Computed values

* triclinic C<sub>17</sub>H<sub>10</sub>F<sub>6</sub>N<sub>2</sub>NiOS<sub>2</sub> in P-1: r²SCAN+rVV10 F 2p orbital occupancy per atom 5.1, occupied F 2p band center relative to the valence band maximum -6.52 eV
* ThAuSi in P-6m2, (0001) surface, ending in half a plane of Th over AuSi: r²SCAN vacuum work function 2.60 eV
* FeCo2Sn3 in Pmma: r²SCAN volume 17.5 Å³/atom
* monoclinic C<sub>20</sub>H<sub>30</sub>Se in C2: HSE calculated energy band gap 4.77 eV
* monoclinic GaAl<sub>2</sub>Sb<sub>3</sub> in Cc: r²SCAN and r²SCAN+rVV10 (remark: signs depend on the cell's orientation) r<sub>33</sub>^el -3.89 pm/V, r<sub>21</sub>^el -2.68 pm/V, r<sub>62</sub>^el -2.68 pm/V, r<sub>11</sub>^el 2.68 pm/V, r<sub>51</sub>^el 1.90 pm/V, r<sub>42</sub>^el 1.90 pm/V
* β-RbSmMo<sub>2</sub>O<sub>8</sub>, hydrogen interstitial (H<sub>i</sub>): r²SCAN with HSE06 band edges zero-phonon line for hole capture in charge state 0 3.85 eV, lattice relaxation energy for hole capture by the 0 charge state 1.17 eV, average phonon energy for hole capture in charge state 0 76 meV, classical activation barrier to radiationless hole capture at a centre of charge 0 1.54 eV, photoluminescence peak energy for radiative recombination of a valence-band hole with the defect in charge state 0 2.68 eV, emission FWHM at 300 K for hole capture in charge state 0 0.74 eV
* cubic lithium chloride (LiCl) in F-43m, neutral lithium vacancy (V<sub>Li</sub>), 54-atom supercell: r²SCAN+D3(BJ) M<sub>tot</sub> per cell 1 μB, largest local spin magnetic moment μ<sub>spin</sub> 0.164 μB
* triclinic Ag<sub>6</sub>S<sub>2</sub>F<sub>3</sub> in P-1: r²SCAN modulus of rigidity (G) 9.2 GPa, Young's modulus 26.1 GPa, negative ratio of transverse to axial strain 0.42, ρ 6.74 g/cc, bulk modulus B 45.8 GPa, universal elastic anisotropy index 7.7
* rhombohedral CoMnTe<sub>6</sub> in R-3: r²SCAN shortest Co–Te bond length 2.55 Å, shortest Mn–Te bond length 2.85 Å
* orthorhombic Pd<sub>3</sub>Ag in Cmmm: r²SCAN interband part of Im ε(ω) at a photon energy of 0.5 eV 61, interband part of Im ε(ω) at a photon energy of 0.75 eV 40, interband part of Im ε(ω) at a photon energy of 1 eV 30, interband part of Im ε(ω) at a photon energy of 1.25 eV 25, interband part of Im ε(ω) at a photon energy of 1.5 eV 21, interband part of Im ε(ω) at a photon energy of 2 eV 16
* ScGa2 on 4H-SiC(0001): r²SCAN with HSE06 band edges (remark: this method failed its lab check) n-type Schottky barrier height 1.34 eV, p-type Schottky barrier height 1.80 eV
* triclinic C<sub>4</sub>H<sub>15</sub>N<sub>5</sub>O<sub>5</sub>S in P-1: r²SCAN+rVV10 shifted to the HSE06 gap zero-frequency electronic refractive index 1.60, electronic contribution to the dielectric constant 2.57, n(589 nm) 1.62, birefringence Δn at long wavelengths 0.123, Δn(589 nm) 0.134, constringence 49
* tetragonal OsGa<sub>3</sub> in P4<sub>2</sub>/mnm, substitutional carbon on the gallium site (C<sub>Ga</sub>), 4c (0, 0.5, 0): HSE donor level (+/0) above E<sub>v</sub> 1.14 eV, donor level (+/0) below E<sub>c</sub> 0.01 eV
* triclinic InSe<sub>3</sub> in P1, conduction electrons: r²SCAN with spin–orbit coupling (remark: The undoped crystal's own electrons and holes change the coefficient by 10 μV/K or more up to 10¹⁸ per cm³ at 900 K, and the second set's often at heavier doping and lower temperature too. Those values hang on the gap, and on giving electrons and holes the same relaxation time. r2SCAN usually makes a gap too narrow. HSE06 gives these bands a gap of 1.38 eV) maximum power factor per unit relaxation time (PF/τ) for Seebeck magnitudes ≥ 100 μV/K at 300 K 5.7 ×10¹⁰ W/(m K² s)
* tetragonal La<sub>2</sub>TiRh<sub>4</sub>Si<sub>3</sub> in P-4m2: r²SCAN wavelength of the reflectance dip 630 nm, reflectance at the local minimum of the reflection spectrum 45 %
* MnP-type WP in Pnma, +4.5% biaxial strain in the (001) plane: HSE wavenumber of the lowest-lying optical phonon at the Brillouin zone centre (negative if imaginary) 122.7 cm^-1
* orthorhombic barium disilicate (BaSi<sub>2</sub>O<sub>5</sub>) in Pnma: r²SCAN+U ΔSCF, scaled to measurement estimated energy of the first Ce³⁺ 4f–5d absorption band 4.12 eV
* rhombohedral Li<sub>3</sub>SmS<sub>3</sub> in R-3: HSE (remark: 4f levels left out) calculated lowest direct bandgap 4.10 eV
* amorphous Fe77B14P9: r²SCAN (remark: a learned potential made the glass; this method failed its lab check) lattice thermal conductivity at 300 K 0.89 W/(m·K)
* monoclinic Lu<sub>3</sub>U<sub>2</sub>O<sub>10</sub> in C2/m: r²SCAN+U volume 12.2 Å³/atom
* monoclinic PaOI<sub>3</sub> in C2/m: r²SCAN+rVV10 modulus of rigidity (G) 6 GPa, Young's modulus 16 GPa
* cubic Mn<sub>2</sub>ZrAl in Fm-3m: r²SCAN ΔE<sub>f</sub> -0.21 eV/atom
* hexagonal LiHoGe in P-62m, conduction electrons: r²SCAN with spin–orbit coupling (remark: The undoped crystal's own electrons and holes change the coefficient by 10 μV/K or more up to 10²⁰ per cm³ at 300 K, up to 10²⁰ at 600 K and up to 10²⁰ at 900 K, and the second set's often at heavier doping and lower temperature too. Those values hang on the overlap, and on giving electrons and holes the same relaxation time. r2SCAN can close a real gap. In the DFT code and without spin-orbit coupling, HSE06 gives these bands no gap) maximum S²σ/τ at 300 K 4.2 ×10¹⁰ W/(m K² s), maximum S²σ/τ at 600 K 10 ×10¹⁰ W/(m K² s), maximum S²σ/τ at 900 K 14 ×10¹⁰ W/(m K² s)
* monoclinic Ba<sub>4</sub>SrSn<sub>11</sub>O<sub>16</sub> in Pm, (2 0 -1) slab: r²SCAN surface energy per unit area 0.44 J m-2